First-principles data

Task: estimate the PET-OMat-S+D3(BJ) (machine-learned potential) result for S₃SeW₂ [P3m1].
Answer: volume of the unit cell 109.1 Å³ and number of formula units Z 1

Q: What does r2SCAN+SOC give for Ag₁₃In₂ [P1̄]?
A: The volume of the unit cell (15 atoms) is 267.7 Å³.

Task: estimate the DFT (r2SCAN) result for Li3Cu2SbO6 [Fddd].
Answer: volume of the unit cell 923.5 Å³ and number of formula units Z 8

Task: estimate the hybrid DFT (HSE06) result for Al₃IrPtW₃ [P3].
Answer: volume of the unit cell 363.8 Å³ and number of formula units Z 3

Q: What does r2SCAN+rVV10 give for CHKN₄O [P2₁/c]?
A: The volume of the unit cell (Z = 4) is 392.3 Å³.

Q: What does hybrid DFT (HSE06) give for La2Co4B2SiGe [Amm2]?
A: The volume of the unit cell is 297.3 Å³ and the number of formula units Z is 2.

Q: What does DFT (PBEsol) give for BiF₆Na [R3̄]?
A: The volume of the unit cell (hexagonal axes, Z = 3) is 395.3 Å³ and the volume per atom is 16.47 Å³.

Q: What does r2SCAN+rVV10 give for CrNbRuSe6 [P1]?
A: The volume of the unit cell is 1510 Å³ and the number of formula units Z is 8.

Task: estimate the BEEF-vdW result for InZnZr₂ [I4/mmm].
Answer: volume of the unit cell (8 atoms) 165.3 Å³ and volume per atom 20.66 Å³

Task: estimate the GFN1-xTB (tight binding) result for Al₅As₃P₂ [I4̄m2].
Answer: volume of the unit cell 430.6 Å³ and number of formula units Z 2

Q: What does DFT (r2SCAN) give for Be₂SSe [P4̄m2]?
A: The volume of the unit cell is 63.30 Å³, the number of atoms in the cell is 4 and the volume per atom is 15.82 Å³.

Q: What does MACE-MPA-0 (machine-learned potential) give for TiMoAl4 [F222]?
A: The volume of the unit cell (24 atoms) is 378.3 Å³.

Q: What does PBE+U give for F₂FeMnO₂ [Pmc2₁]?
A: The volume of the unit cell (Z = 2) is 135.7 Å³.

Task: estimate the PET-OMat-S (machine-learned potential) result for InGa5P6 [P3m1].
Answer: volume of the unit cell (Z = 1) 261.4 Å³

Q: What does DFT (r2SCAN) give for KO₆Rb₃SSe [P3m1]?
A: The volume of the unit cell (Z = 1) is 241.3 Å³.

Q: What does hybrid DFT (HSE06) give for AuCu₂Pd [R3m]?
A: The volume of the unit cell (hexagonal axes, Z = 3) is 172.6 Å³.

Q: What does DFT (r2SCAN) give for Ba(OH)Br [Pnma]?
A: The volume of the unit cell (Z = 4) is 351.4 Å³ and the volume per atom is 21.96 Å³.

Q: What does PET-MAD-S 1.6 (machine-learned potential) give for Al₂BN₄Sc [R3m]?
A: The volume of the unit cell (hexagonal axes, Z = 3) is 246.9 Å³ and the volume per atom is 10.29 Å³.

Q: What does r2SCAN+rVV10 give for MoO₆TeZn [P2₁2₁2]?
A: The volume of the unit cell is 231.8 Å³ and the number of atoms in the cell is 18.

Task: estimate the DFT (PBEsol) result for Bi2GaInSe6 [P-6m2].
Answer: volume of the unit cell 280.9 Å³ and number of formula units Z 1

Q: What does DFT (PBE) give for cubic CdS [F4̄3m]?
A: The volume of the unit cell (8 atoms) is 209.7 Å³.

Task: estimate the DFT (PBE) result for O₄SiZr [P2₁].
Answer: volume of the unit cell 210.5 Å³, number of formula units Z 2 and volume per atom 17.54 Å³

Task: estimate the PET-OMAD-S (machine-learned potential) result for AgS₂ [Pa3̄].
Answer: volume of the unit cell 227.1 Å³, number of formula units Z 4 and volume per atom 18.93 Å³

Task: estimate the MACE-MPA-0 (machine-learned potential) result for Ga₄V₅ [I4/mmm].
Answer: volume of the unit cell (18 atoms) 255.7 Å³